crystal, space group, functional, harmonic phonon heat capacity at 298 K calculated with a machine-learned potential [J/(mol K)]
FeSb3C8N8H20F24, P1, "a learned potential, harmonic, at constant volume, without any electrons' part, on a structure that the potential relaxed and DFT didn't", 890
strontium magnesium oxide (SrMg2O3), Immm, "a learned potential, harmonic, at constant volume, without any electrons' part, on a structure that the potential relaxed and DFT didn't", 115.8